| formula | symmetry | case | functional | bandgap of the input band structure (HSE06 with SOC) [eV] |
|---|---|---|---|---|
| InCsSb4 | Pnma, #62 | temperature: 300, bands: hse06, carriers: electrons, doping: 19 | r²SCAN's bands fitted to HSE06's (with spin-orbit coupling) | 0.60 |
| ZrBaN2 | P4/nmm, #129 | - | r²SCAN's bands fitted to HSE06's (with spin-orbit coupling) | 2.04 |